Calculated properties

1. Ca2Rh12Si7 (space group P-3): DFT (r2SCAN) states at the Fermi level per eV per atom of its element (Ca 3d) 0.22, states at the Fermi level per eV per atom of its element (Rh 4d) 0.46, states at the Fermi level per eV per atom of its element (Si 3p) 0.27
2. V3Co2Ga2 (space group R-3m): DFT (r2SCAN) states at the Fermi level per eV per atom of its element (V 3d) 0.88, states at the Fermi level per eV per atom of its element (Co 3d) 0.50, states at the Fermi level per eV per atom of its element (Ga 4s) 0.015, states at the Fermi level per eV per atom of its element (Ga 4p) 0.18
3. NpPu2F11 (space group Ibam): r2SCAN+U states at the Fermi level per eV per atom of its element (Np 6d) 0.004, states at the Fermi level per eV per atom of its element (Np 5f) 0.061, states at the Fermi level per eV per atom of its element (Pu 6d) 0.004, states at the Fermi level per eV per atom of its element (Pu 5f) 2.84, states at the Fermi level per eV per atom of its element (F 2p) 0.018
4. Sc6Ni7Al16 (space group Fm-3m): DFT (r2SCAN) states at the Fermi level per eV per atom of its element (Sc 3d) 1.18, states at the Fermi level per eV per atom of its element (Ni 3d) 0.41, states at the Fermi level per eV per atom of its element (Al 3p) 0.26
5. SrCaPdAg (space group Amm2): DFT (r2SCAN) states at the Fermi level per eV per atom of its element (Sr 4d) 0.49, states at the Fermi level per eV per atom of its element (Ca 3d) 0.31, states at the Fermi level per eV per atom of its element (Pd 4d) 0.099, states at the Fermi level per eV per atom of its element (Ag 4d) 0.021
6. La2Pt3CuSi4 (space group P-4m2): DFT (r2SCAN) states at the Fermi level per eV per atom of its element (La 5d) 0.59, states at the Fermi level per eV per atom of its element (La 4f) 0.092, states at the Fermi level per eV per atom of its element (Pt 5d) 0.21, states at the Fermi level per eV per atom of its element (Cu 3d) 0.13, states at the Fermi level per eV per atom of its element (Si 3p) 0.33
7. SrAl (space group R-3m): r2SCAN+rVV10 states at the Fermi level per eV per atom of its element (Sr 4d) 0.43, states at the Fermi level per eV per atom of its element (Al 3p) 0.24
8. Sr3Al2HfO9 (space group P-3m1): DFT (r2SCAN) states at the Fermi level per eV per atom of its element (Sr 4d) 0.035, states at the Fermi level per eV per atom of its element (Al 3p) 0.006, states at the Fermi level per eV per atom of its element (Hf 5d) 0.017, states at the Fermi level per eV per atom of its element (O 2p) 0.52
9. VW4Mo3 (space group Immm): DFT (r2SCAN) states at the Fermi level per eV per atom of its element (V 3d) 0.57, states at the Fermi level per eV per atom of its element (W 5d) 0.32, states at the Fermi level per eV per atom of its element (Mo 4d) 0.34
10. Pr2Zn5Pb (space group Cmcm): DFT (r2SCAN) states at the Fermi level per eV per atom of its element (Pr 5d) 0.91, states at the Fermi level per eV per atom of its element (Zn 3d) 0.008, states at the Fermi level per eV per atom of its element (Pb 6s) 0.007, states at the Fermi level per eV per atom of its element (Pb 6p) 0.21
11. Sr2ScAg3Sb4 (space group P-4m2): r2SCAN+rVV10 states at the Fermi level per eV per atom of its element (Sr 4d) 0.36, states at the Fermi level per eV per atom of its element (Sc 3d) 1.71, states at the Fermi level per eV per atom of its element (Ag 4d) 0.035, states at the Fermi level per eV per atom of its element (Sb 5s) 0.029, states at the Fermi level per eV per atom of its element (Sb 5p) 0.18
12. RhSnSb (space group P21/c): DFT (r2SCAN) states at the Fermi level per eV per atom of its element (Rh 4d) 0.60, states at the Fermi level per eV per atom of its element (Sn 5s) 0.046, states at the Fermi level per eV per atom of its element (Sn 5p) 0.34, states at the Fermi level per eV per atom of its element (Sb 5s) 0.024, states at the Fermi level per eV per atom of its element (Sb 5p) 0.39
13. Sr6ScRu2O12 (space group C2/m): DFT (r2SCAN) states at the Fermi level per eV per atom of its element (Sr 4d) 0.046, states at the Fermi level per eV per atom of its element (Sc 3d) 0.028, states at the Fermi level per eV per atom of its element (Ru 4d) 1.62, states at the Fermi level per eV per atom of its element (O 2p) 0.13
14. RbBeCrTe3 (space group Cmcm): r2SCAN+rVV10 states at the Fermi level per eV per atom of its element (Cr 3d) 0.26, states at the Fermi level per eV per atom of its element (Te 5s) 0.004, states at the Fermi level per eV per atom of its element (Te 5p) 0.17
15. Mn11Si5 (space group Pm-3m): DFT (r2SCAN) states at the Fermi level per eV per atom of its element (Mn 3d) 0.70, states at the Fermi level per eV per atom of its element (Si 3p) 0.046
16. Ca2Sc3Sn4 (space group P21/c): DFT (r2SCAN) states at the Fermi level per eV per atom of its element (Ca 3d) 0.14, states at the Fermi level per eV per atom of its element (Sc 3d) 0.49, states at the Fermi level per eV per atom of its element (Sn 5s) 0.008, states at the Fermi level per eV per atom of its element (Sn 5p) 0.13
17. Cu3Pd4O12 (space group Im-3): DFT (r2SCAN) states at the Fermi level per eV per atom of its element (Cu 3d) 0.40, states at the Fermi level per eV per atom of its element (Pd 4d) 0.55, states at the Fermi level per eV per atom of its element (O 2p) 0.26
18. Pd3ScS4 (space group Pm-3n): DFT (r2SCAN) states at the Fermi level per eV per atom of its element (Pd 4d) 0.52, states at the Fermi level per eV per atom of its element (Sc 3d) 0.36, states at the Fermi level per eV per atom of its element (S 3p) 0.32
19. Sr2CoO4 (space group Pmmn): r2SCAN+U states at the Fermi level per eV per atom of its element (Sr 4d) 0.004, states at the Fermi level per eV per atom of its element (Co 3d) 0.070, states at the Fermi level per eV per atom of its element (O 2p) 0.060
20. Ta2Pt9Al (space group P4/mmm): DFT (r2SCAN) states at the Fermi level per eV per atom of its element (Ta 5d) 1.43, states at the Fermi level per eV per atom of its element (Pt 5d) 0.28, states at the Fermi level per eV per atom of its element (Al 3p) 0.42
21. Pd5Cu3 (space group Fmmm): DFT (r2SCAN) states at the Fermi level per eV per atom of its element (Pd 4d) 0.88, states at the Fermi level per eV per atom of its element (Cu 3d) 0.19
22. Ba6Pt3Bi (space group P21/m): DFT (r2SCAN) states at the Fermi level per eV per atom of its element (Ba 5d) 0.51, states at the Fermi level per eV per atom of its element (Pt 5d) 0.044, states at the Fermi level per eV per atom of its element (Bi 6s) 0.022, states at the Fermi level per eV per atom of its element (Bi 6p) 0.20
23. Ta2WSi6 (space group C222): DFT (r2SCAN) states at the Fermi level per eV per atom of its element (Ta 5d) 0.57, states at the Fermi level per eV per atom of its element (W 5d) 0.48, states at the Fermi level per eV per atom of its element (Si 3p) 0.073
24. SrPt2Zn2 (space group I4/mmm): DFT (r2SCAN) states at the Fermi level per eV per atom of its element (Sr 4d) 0.29, states at the Fermi level per eV per atom of its element (Pt 5d) 0.23, states at the Fermi level per eV per atom of its element (Zn 3d) 0.008